Computed values

formula	symmetry	case	theory	result
B3 magnesium telluride	-	H at an interstitial site, defect formation energy minimized over growth conditions	r2SCAN+rVV10 with HSE06 band edges	formation energy (E_F = E_g/2) 1.96 eV
CdZnSeTe	Pmm2, No. 25	In dopant on a Cd site, x_In = 25%	r2SCAN meta-GGA	unit-cell edge length a 4.288 Å; b-axis length 4.393 Å; unit cell dimension c 6.210 Å; average distance from the dopant site to its 4 nearest neighbors 2.813 Å; relative variation of the volume per atom 2.075 %